First-principles data

When Sc6Cu2In in Immm, orthorhombic is calculated with r²SCAN, the unit cell volume is 763.6 Å³, the number of atoms in the cell is 36 and the volume per atom is 21.21 Å³. When W7Ti in Pm-3, cubic is calculated with GGA-PBEsol, the unit cell volume (8 atoms) is 127.1 Å³. When TiP2O7 in P-1, triclinic is calculated with r2SCAN+rVV10, the unit cell volume is 255.4 Å³ and the number of atoms in the cell is 20. We ran r²SCAN on LaCrOTe2 in Pnma, orthorhombic and found that its unit cell volume is 463.2 Å³, its number of formula units Z is 4 and its volume per atom is 23.16 Å³. When Sn2Si3C4Ge in R3m, rhombohedral is calculated with HSEsol, the unit cell volume (hexagonal axes) is 424.4 Å³ and the number of formula units Z is 3. When Ti2N in R-3m, rhombohedral is calculated with HSE06, the unit cell volume (hexagonal axes) is 110.5 Å³ and the number of atoms in the cell is 9. We ran rev-vdW-DF2 on GaMg2Ge in R3m and found that its unit cell volume (hexagonal axes) is 257.8 Å³, its number of atoms in the cell is 12 and its volume per atom is 21.48 Å³. We ran PET-OMat-S (machine-learned potential) on CaCuBi in P63/mmc, hexagonal and found that its unit cell volume is 150.7 Å³, its number of atoms in the cell is 6 and its volume per atom is 25.12 Å³. We ran rev-vdW-DF2 on Ge2H6ICl in Cm and found that its unit cell volume (20 atoms) is 364.0 Å³. We ran GGA-PBEsol on Mg2SSe in R-3m and found that its unit cell volume (hexagonal axes) is 450.1 Å³ and its number of formula units Z is 6. When Sc3B2Al3N8 in Pm, monoclinic is calculated with r²SCAN, the unit cell volume (16 atoms) is 172.0 Å³ and the volume per atom is 10.75 Å³. We ran HSE06 on BaSr2AlO in P4/mmm and found that its unit cell volume is 146.6 Å³ and its number of atoms in the cell is 5. We ran LAK on HgBe3S2Se2 in Pmm2 and found that its unit cell volume (8 atoms) is 150.9 Å³ and its volume per atom is 18.86 Å³. We ran GGA-PBEsol on Zn2AgGaSe4 in Amm2, orthorhombic and found that its unit cell volume (16 atoms) is 380.4 Å³. When Li2Eu3Ni6 in Im-3m is calculated with PBE+U, the unit cell volume (Z = 4) is 733.9 Å³ and the volume per atom is 16.68 Å³. We ran optB86b-vdW on Cu2GeSb2S6 in P-42m, tetragonal and found that its unit cell volume (Z = 4) is 1041 Å³. We ran GGA-PBEsol on Ti3VMoN5 in R3m, rhombohedral and found that its unit cell volume (hexagonal axes, 30 atoms) is 276.4 Å³. We ran optPBE-vdW on TiCoNiZn in F222, orthorhombic and found that its unit cell volume (16 atoms) is 200.3 Å³. When CuBiSCl2 in Cmcm, orthorhombic is calculated with r2SCAN+D3(BJ), the unit cell volume is 426.6 Å³ and the number of formula units Z is 4. We ran r²SCAN on LaAsO4 in I41/amd, tetragonal and found that its unit cell volume is 359.8 Å³ and its number of atoms in the cell is 24. When CO2 in Pnma is calculated with r2SCAN+D3(BJ) (remark: doubtful: two programs disagree under rVV10), the unit cell volume (12 atoms) is 168.2 Å³. We ran r²SCAN on FeNi2 in I41/amd, tetragonal and found that its unit cell volume (Z = 8) is 263.5 Å³. We ran MACE-MPA-0+D3(BJ) (machine-learned potential) on HfO2 in P42/nmc, tetragonal and found that its unit cell volume is 66.14 Å³, its number of formula units Z is 2 and its volume per atom is 11.02 Å³. When Hf2N2O in Cmc21, orthorhombic is calculated with GGA-PBE, the unit cell volume is 406.4 Å³ and the number of atoms in the cell is 20. We ran r²SCAN on Nb5Cu4Si4 in I4/m, tetragonal and found that its unit cell volume (26 atoms) is 372.1 Å³ and its volume per atom is 14.31 Å³. We ran GFN1-xTB (tight binding) on W4S7Se in Cm and found that its unit cell volume is 414.3 Å³ and its number of formula units Z is 2. We ran r²SCAN on Cs2KInCl6 in R-3, rhombohedral and found that its unit cell volume (hexagonal axes, 30 atoms) is 990.4 Å³. When InAl3SbAs3 in Pmm2, orthorhombic is calculated with PET-OMat-S (machine-learned potential), the unit cell volume is 212.6 Å³, the number of formula units Z is 1 and the volume per atom is 26.57 Å³. When Mg2CdZn2Se5 in R3m, rhombohedral is calculated with PBEsol+D3(BJ), the unit cell volume (hexagonal axes) is 742.1 Å³ and the number of formula units Z is 3. When Fr2KSb in F-43m is calculated with r2SCAN+rVV10, the unit cell volume is 733.3 Å³ and the number of formula units Z is 4. When RuNi3Al4 in P4/mmm is calculated with SevenNet-0 (machine-learned potential), the unit cell volume (Z = 1) is 99.71 Å³. We ran r2SCAN+rVV10 on SnFBr in C2/m, monoclinic and found that its unit cell volume is 277.0 Å³ and its number of atoms in the cell is 12.